Calculated properties

Pt4Al3Ge (space group No. 6) by DFT-PBEsol -> cell volume (8 atoms) 125.9 Å³
Cs2HgGeS4 (space group No. 5) by r2SCAN+rVV10 -> cell volume (Z = 2) 484.3 Å³
Cd3HgS2Se2 (space group R3m) by DFT-r2SCAN -> cell volume (hexagonal axes) 653.7 Å³, number of atoms in the cell 24
Fr2NaI (space group No. 123) by r2SCAN+rVV10 -> cell volume (Z = 1) 238.2 Å³
Hg2Mg3S2Te3 (space group R3m) by DFT-PBEsol -> cell volume (hexagonal axes) 885.7 Å³, number of atoms in the cell 30, volume per atom 29.52 Å³
CsMnFeS3 (space group No. 20) by r2SCAN+rVV10 -> cell volume 575.3 Å³, number of formula units Z 4, volume per atom 23.97 Å³
Ru5Rh (space group No. 155) by DFT-r2SCAN -> cell volume (hexagonal axes, Z = 3) 243.3 Å³, volume per atom 13.52 Å³
BaMgAl2Ga (space group F222) by DFT-HSE06 -> cell volume (20 atoms) 494.6 Å³
GaGeSb (space group P-3m1) by DFT-HSE06 -> cell volume (Z = 2) 162.6 Å³
PtTe (space group No. 84) by MACE-MPA-0 (machine-learned potential) -> cell volume 399.0 Å³, number of formula units Z 8, volume per atom 24.94 Å³
Cd4Hg2S4TeSe (space group No. 1) by DFT (LDA) -> cell volume (Z = 1) 316.5 Å³
Ni3AgAl4 (space group Cmmm) by MACE-MPA-0 (machine-learned potential) -> cell volume 208.7 Å³, number of formula units Z 2, volume per atom 13.04 Å³
Rh2Si (space group Pnma) by rev-vdW-DF2 -> cell volume (12 atoms) 159.1 Å³
Gd2HfO5 (space group Pnma) by DFT-r2SCAN -> cell volume 470.7 Å³, number of atoms in the cell 32
alpha-BiB3O6 (space group No. 5) by vdW-DF3-opt2 -> cell volume 221.8 Å³, number of atoms in the cell 20
SrNbWO6 (space group No. 11) by DFT-r2SCAN -> cell volume 469.1 Å³, number of atoms in the cell 36
LuAg2In (space group I4/mmm) by DFT-PBEsol -> cell volume (Z = 2) 157.4 Å³, volume per atom 19.68 Å³
Sr2NbZrO6 (space group No. 123) by SevenNet-l3i5 (machine-learned potential) -> cell volume (Z = 1) 142.2 Å³, volume per atom 14.22 Å³
CaInAlF6 (space group P312) by r2SCAN+rVV10 -> cell volume (Z = 1) 148.0 Å³
SrNbO3 (space group No. 74) by MACE-MPA-0 (machine-learned potential) -> cell volume 268.8 Å³, number of atoms in the cell 20
Mo4SSe7 (space group No. 156) by PET-OMat-S+D3(BJ) (machine-learned potential) -> cell volume 233.5 Å³, number of formula units Z 1
Li6AsP (space group No. 187) by DFT-r2SCAN -> cell volume 122.2 Å³, number of formula units Z 1
helvite (Be3Mn4Si3O12S) by r2SCAN+U -> cell volume 570.9 Å³, number of formula units Z 2, volume per atom 12.41 Å³
BaThO3 (space group Pnma) by r2SCAN+U -> cell volume 365.6 Å³, number of formula units Z 4, volume per atom 18.28 Å³